Computed values

When BaCa5 (space group Cm) is calculated with DFT-r2SCAN, the unscreened plasma frequency is 1.18 eV, the root-mean-square Fermi velocity is 2.34 ×10⁵ m/s, the interconnect figure of merit ρλ is 91.2 ×10⁻¹⁶ Ω m², the lowest free-carrier plasma energy is 1.12 eV, the largest principal plasma frequency is 1.22 eV and the product of bulk resistivity and mean free path (ρ0λ) along the optimal axis is 86.1 ×10⁻¹⁶ Ω m².
We ran DFT-r2SCAN on BaNi2In9 (space group P6/mmm) and found that its unscreened plasma frequency is 3.92 eV, its root-mean-square Fermi velocity is 6.02 ×10⁵ m/s, its interconnect figure of merit ρλ is 20.7 ×10⁻¹⁶ Ω m², its lowest free-carrier plasma energy is 3.83 eV, its largest principal plasma frequency is 4.10 eV and its product of bulk resistivity and mean free path (ρ0λ) along the optimal axis is 18.6 ×10⁻¹⁶ Ω m².
We ran DFT-r2SCAN on TaFe5 (space group Cmmm) and found that its unscreened plasma frequency is 4.55 eV, its root-mean-square Fermi velocity is 4.48 ×10⁵ m/s, its interconnect figure of merit ρλ is 11.5 ×10⁻¹⁶ Ω m², its lowest free-carrier plasma energy is 3.86 eV, its largest principal plasma frequency is 5.11 eV and its product of bulk resistivity and mean free path (ρ0λ) along the optimal axis is 9.89 ×10⁻¹⁶ Ω m².
When Hf2Cu2Ga (space group P4/mbm) is calculated with DFT-r2SCAN, the unscreened plasma frequency is 3.57 eV, the root-mean-square Fermi velocity is 4.03 ×10⁵ m/s, the interconnect figure of merit ρλ is 16.3 ×10⁻¹⁶ Ω m², the lowest free-carrier plasma energy is 2.76 eV, the largest principal plasma frequency is 4.79 eV and the product of bulk resistivity and mean free path (ρ0λ) along the optimal axis is 9.13 ×10⁻¹⁶ Ω m².
When Sr5In4Al (space group P4/mmm) is calculated with DFT-r2SCAN, the unscreened plasma frequency is 5.35 eV, the root-mean-square Fermi velocity is 8.53 ×10⁵ m/s, the interconnect figure of merit ρλ is 15.1 ×10⁻¹⁶ Ω m², the lowest free-carrier plasma energy is 5.11 eV, the largest principal plasma frequency is 5.47 eV and the product of bulk resistivity and mean free path (ρ0λ) along the optimal axis is 14.2 ×10⁻¹⁶ Ω m².
We ran DFT-r2SCAN on Y7Zn (space group P4/mmm) and found that its unscreened plasma frequency is 2.15 eV, its root-mean-square Fermi velocity is 2.41 ×10⁵ m/s, its interconnect figure of merit ρλ is 27.9 ×10⁻¹⁶ Ω m², its lowest free-carrier plasma energy is 1.15 eV, its largest principal plasma frequency is 2.50 eV and its product of bulk resistivity and mean free path (ρ0λ) along the optimal axis is 21.2 ×10⁻¹⁶ Ω m².
We ran DFT-r2SCAN on AgSn2GeSe4 (space group P2/m) and found that its unscreened plasma frequency is 3.51 eV, its root-mean-square Fermi velocity is 6.38 ×10⁵ m/s, its interconnect figure of merit ρλ is 26.4 ×10⁻¹⁶ Ω m², its lowest free-carrier plasma energy is 3.30 eV, its largest principal plasma frequency is 3.85 eV and its product of bulk resistivity and mean free path (ρ0λ) along the optimal axis is 21.7 ×10⁻¹⁶ Ω m².
When Sr3Mn2RuO9 (space group P-3m1) is calculated with r²SCAN+U, the unscreened plasma frequency is 2.35 eV, the root-mean-square Fermi velocity is 5.23 ×10⁵ m/s, the interconnect figure of merit ρλ is 48.9 ×10⁻¹⁶ Ω m², the lowest free-carrier plasma energy is 2.32 eV, the largest principal plasma frequency is 2.41 eV and the product of bulk resistivity and mean free path (ρ0λ) along the optimal axis is 45.5 ×10⁻¹⁶ Ω m².
We ran DFT-r2SCAN on KCo2S2 (space group I4/mmm) and found that its unscreened plasma frequency is 2.07 eV, its root-mean-square Fermi velocity is 2.90 ×10⁵ m/s, its interconnect figure of merit ρλ is 35.7 ×10⁻¹⁶ Ω m², its lowest free-carrier plasma energy is 0.08 eV, its largest principal plasma frequency is 2.54 eV and its product of bulk resistivity and mean free path (ρ0λ) along the optimal axis is 23.8 ×10⁻¹⁶ Ω m².
We ran DFT-r2SCAN on Tm2RuB6 (space group Pbam) and found that its unscreened plasma frequency is 1.68 eV, its root-mean-square Fermi velocity is 3.58 ×10⁵ m/s, its interconnect figure of merit ρλ is 68.1 ×10⁻¹⁶ Ω m², its lowest free-carrier plasma energy is 1.20 eV, its largest principal plasma frequency is 1.88 eV and its product of bulk resistivity and mean free path (ρ0λ) along the optimal axis is 55.4 ×10⁻¹⁶ Ω m².
When Sc8AuGa2 (space group C2/m) is calculated with DFT-r2SCAN, the unscreened plasma frequency is 1.20 eV, the root-mean-square Fermi velocity is 1.38 ×10⁵ m/s, the interconnect figure of merit ρλ is 53.0 ×10⁻¹⁶ Ω m², the lowest free-carrier plasma energy is 0.99 eV, the largest principal plasma frequency is 1.48 eV and the product of bulk resistivity and mean free path (ρ0λ) along the optimal axis is 35.6 ×10⁻¹⁶ Ω m².
We ran DFT-r2SCAN on La2Au4Ga3Sn (space group P-4m2) and found that its unscreened plasma frequency is 4.95 eV, its root-mean-square Fermi velocity is 6.70 ×10⁵ m/s, its interconnect figure of merit ρλ is 14.2 ×10⁻¹⁶ Ω m², its lowest free-carrier plasma energy is 4.18 eV, its largest principal plasma frequency is 5.29 eV and its product of bulk resistivity and mean free path (ρ0λ) along the optimal axis is 12.5 ×10⁻¹⁶ Ω m².